DFT results

Ga3PtZr4 [Amm2, #38] was studied in r²SCAN, where its net magnetization equals 0.0 μ_B/atom.
MnGeAs2 [I-42d] was studied in DFT-LDA (remark: in its own antiferromagnetic order), where its net magnetization equals 0.0 μ_B/atom.
NpYK2Te4 [P2/m, #10] was studied in r2SCAN+rVV10, where its net magnetization equals 0.0 μ_B/atom.
Within r2SCAN+U, Fe8Sr11BaO24 [C2/m, #12] is found to have a net magnetization of 0.0 μ_B/atom.
In2PdK3O6 [C2/m, #12] was studied in r²SCAN, where its net magnetization equals 0.0 μ_B/atom.
SnRuMn2 [I-4m2, #119] was studied in r²SCAN, where its net magnetization equals 0.0 μ_B/atom.
Sn2Cr [P6222, #180] was studied in GGA-PBEsol (remark: not the ground state), where its net magnetization equals 0.8 μ_B/atom.
Pb4K3Cl12 [Im-3, #204] was studied in r2SCAN+rVV10, where its net magnetization equals 0.0 μ_B/atom.
Within r²SCAN, LaHf2NbN4 [P21/m] is found to have a net magnetization of 0.0 μ_B/atom.
Ni3Fe2(SeO3)6·2H2O [P-1, #2] was studied in r2SCAN+U+rVV10, where its net magnetization equals 0.0 μ_B/atom.
Within r²SCAN, Pt2PdCoLa8 [P2/m, #10] is found to have a net magnetization of 0.1 μ_B/atom.
Zn2Ba3Sb4 [C2/m, #12] was studied in r²SCAN, where its net magnetization equals 0.0 μ_B/atom.
iron vanadate [C2/m, #12] was studied in r2SCAN+U, where its net magnetization equals 0.0 μ_B/atom.
Within r²SCAN, schreibersite (triiron phosphide) is found to have a net magnetization of 1.7 μ_B/atom. In the lab, Fe3P (I-4) shows a saturation moment per atom of 1.38 μB.
Within r²SCAN, AlCaGe2 [P-3m1, #164] is found to have a net magnetization of 0.0 μ_B/atom.
Within PBE0, cesium zirconate [Cmcm, #63] is found to have a net magnetization of 0.0 μ_B/atom.
Within r2SCAN+rVV10, lanthanum orthoantimonate [P21/c, #14] is found to have a net magnetization of 0.0 μ_B/atom.
Hf2Co3Zn [P-3m1] was studied in GGA-PBEsol, where its net magnetization equals 0.1 μ_B/atom.
Within r²SCAN, orthorhombic perovskite calcium ruthenium trioxide (001) (film thickness 10.6 Å) is found to have a net magnetization of 0.4 μ_B/atom.
IrY6Te2 [P-62m, #189] was studied in r2SCAN+rVV10, where its net magnetization equals 0.1 μ_B/atom.
Within r²SCAN, Sr3Si4P6 [P21/m, #11] is found to have a net magnetization of 0.0 μ_B/atom.
RhCo3Ni2Ga6 [I4/mmm] (on the lattice of RhCo3Ni2Al6) was studied in HISS (remark: doubtful), where its net magnetization equals 0.4 μ_B/atom.
Within GGA-PBEsol, Ni3PdFe2Mn2 [C2/m, #12] is found to have a net magnetization of 0.0 μ_B/atom.
ZrHI3 [Ima2] was studied in rev-vdW-DF2, where its net magnetization equals 0.0 μ_B/atom.